Computed values

tetragonal ZnMnGa4Se8 [P-4, #81] by r²SCAN+rVV10 -> formation energy -0.8 eV per atom
rhombohedral Zr2Fe2Co15 [R-3m, #166] by r2SCAN -> D(EF) 0.76 per eV per atom
Ta4GaP [P4/mcc] by r2SCAN (remark: metallic, and in good metals electrons carry most of the heat) -> bulk modulus divided by modulus of rigidity 2.02, vl 5.05 km/s, transverse wave speed cT 2.76 km/s, average elastic wave velocity vm 3.08 km/s, Debye temperature TD 363 K, minimum lattice thermal conductivity 0.92 W m-1 K-1
rhombohedral Sc4RuIr2Sn [R-3m, #166] by r2SCAN -> hyperbolic bandwidth 0.00 eV, absorptive part ε2 of the interband dielectric function averaged from 800 to 2500 nm 46
monoclinic CoBSe3 [C2/m, #12] by r²SCAN+rVV10 -> highest magnetic moment on any atom 0.56 μB, magnetisation μ0M 0.05 T, absolute value of the spin polarization at EF 40 %, ferromagnetic stabilization energy relative to the lowest competing magnetic order 13 meV per magnetic atom
tetragonal MnPd7Te2 [I4/mmm, #139] by r2SCAN -> magnetisation μ0M 0.31 T, spin polarisation P(EF) 17 %
monoclinic NaWO2(PO4) [P2_1/c, #14] by r²SCAN shifted to the HSE06 gap -> E_onset (direct absorption, α = 1/μm) 5.26 eV, calculated blueshift of the absorption onset from the bandgap 0.14 eV, E_onset (direct absorption, α = 10/μm) 5.67 eV, α at 589 nm (direct transitions only) 0.00 per μm, ideal PCE at 0.5 μm absorber thickness (direct transitions only) 0.0 %
tetragonal Ti5Fe4Zn [P4/mmm, #123] by r2SCAN -> dNN(Ti–Fe) 2.54 Å, dNN(Ti–Zn) 2.72 Å
monoclinic La6Ru2Sn [C2/m, #12] by r2SCAN -> DOS at EF with SOC 0.78 per eV per atom
rhombohedral CaMg2Au4Ga [R-3m, #166] by r2SCAN -> CIE 1976 lightness 86, CIE a* -1, yellowness (b*) -5, C* 5
tetragonal SrCu2F8 [I422, #97] by r²SCAN shifted to the HSE06 gap -> ordinary-ray index of refraction at a wavelength of 589 nm 1.57, refractive index n in the crystallographic c direction at λ = 589 nm 1.71
As-for-Ge/Si substitution at the PtSi(110)/Si0.5Ge0.5(111) heterointerface, impurity sheet density 1.25×10¹⁴ cm⁻² by HSE06 (remark: a nearly equal site gives another shift; the Fermi level reaches a band edge; a lone dopant may differ; an idealized interface; the same calculation in r2SCAN failed its lab check) -> barrier height for electrons (ΦB,n) 0.92 eV, p-type SBH 0.00 eV
hexagonal actinium(III) bromide [P6_3/m, #176], at T = 600 K by r²SCAN+rVV10 -> median MFP of heat-carrying phonons 8.6 nm, median group velocity of heat-carrying phonons 1.5 km/s, median relaxation time τ of the heat carriers 4.7 ps
rhombohedral K4SSe [R-3m, #166] by PBEsol -> formation energy -1.1 eV per atom
tetragonal RhGe2 [I4/mcm, #140] by r2SCAN -> 4d orbital population per Rh atom (occupied states) 8.3, barycentre of the filled part of the Rh 4d band referenced to the Fermi energy -3.27 eV, 4s orbital population per Ge atom (occupied states) 1.5, barycentre of the filled part of the Ge 4s band referenced to the Fermi energy -8.67 eV, 4p orbital population per Ge atom (occupied states) 2.5, barycentre of the filled part of the Ge 4p band referenced to the Fermi energy -4.15 eV
monoclinic K6SBr2Cl2 [C2/m, #12] by r²SCAN+rVV10 -> mean Bader basin volume V_Bader of K 22.4 Å^3, mean Bader basin volume V_Bader of S 47.0 Å^3, mean Bader basin volume V_Bader of Br 48.7 Å^3, mean Bader basin volume V_Bader of Cl 39.8 Å^3
Na2Cu3Ge4O12 [P-1], at 600 K by r2SCAN -> cubic anharmonic force as a percentage of the harmonic force at classical thermal displacements 23, percentage contribution of four-phonon processes to the scattering of heat-carrying phonons 30, coherence contribution to lattice thermal conductivity in percent 42
Ti3NiRh2 [P4/mmm] by r2SCAN -> shear elastic modulus 45.9 GPa, E 128 GPa, Poisson's ratio (μ) 0.39, mass density 7.92 g cm⁻³, incompressibility K 195 GPa, universal elastic anisotropy index 0.24
monoclinic SrCuTaS4 [P2_1/m, #11], n-type carriers by HSE06 + spin-orbit coupling -> S (600 K, doping 1e+18 cm⁻³) -740 uV/K, S (600 K, doping 1e+19 cm⁻³) -542 uV/K, S (600 K, doping 1e+20 cm⁻³) -345 uV/K, S (600 K, doping 1e+21 cm⁻³) -156 uV/K
HgAl2Se4 [Fd-3m], electrons by r²SCAN + spin-orbit coupling -> S (600 K, doping 1e+18 cm⁻³) -255 uV/K, S (600 K, doping 1e+19 cm⁻³) -103 uV/K
monoclinic LiNa2SbSeS3 [Cm, #8] by r2SCAN -> hole eff. mass (directional harmonic avg.) 1.030 m0
Be12BC5 [P-3m1], spin-orbit: if heavy by r2SCAN -> electrical resistivity of a square nanowire 8 nm wide at 300 K (r2SCAN, with any SOC correction) 45.4 μΩ·cm
orthorhombic CuP4S3I [Cmce, #64] by r²SCAN+rVV10 -> C11 23.5 GPa, C12 13.3 GPa, C13 11.0 GPa, C22 27.3 GPa, C23 7.4 GPa, C33 23.5 GPa
trigonal In2GaAs3 [P3m1, #156], lattice fixed to that of In2GaP3 by r2SCAN -> lowest optical-branch frequency at the BZ center (negative for an imaginary mode) 26.15 cm⁻¹
antiferrodistortive strontium titanium trioxide, positive charge carriers (holes) by HSE06 + spin-orbit coupling -> S (300 K, doping 1e+18 cm⁻³) 708 uV/K, S (300 K, doping 1e+19 cm⁻³) 510 uV/K, S (300 K, doping 1e+20 cm⁻³) 316 uV/K, S (300 K, doping 1e+21 cm⁻³) 146 uV/K
rhombohedral Nb3Co8Al [R3m, #160] by r2SCAN -> magnetisation μ0M 0.99 T, spin polarisation P(EF) -40 %
half-Heusler CePtBi by r²SCAN+rVV10 -> net magnetization 0.0 μB/atom
K2PaF7 [C2/c] by r2SCAN -> r.m.s. amplitude of vibration of fluorine parallel to the a axis at 298 K 0.136 Å, rms displacement u_rms of F along [010] at T = 298 K 0.139 Å, root mean square atomic displacement (F, ∥ c, 298 K) 0.151 Å
orthorhombic Mg3ZnSn3 [Cmmm, #65] by r2SCAN -> reflectivity (450 nm) 70 %, reflectivity (550 nm) 68 %, reflectivity (633 nm) 76 %, reflectivity (650 nm) 79 %
tetragonal NdIr4B4 [P4_2/n, #86] by r2SCAN -> C16 27.9 GPa
cubic HgSnBi2 [Pm-3m, #221] by PBEsol -> bulk modulus B 51 GPa
tetragonal ditin(II) oxide sulfate [P-42_1c, #114] by r2SCAN -> formation energy -1.5 eV per atom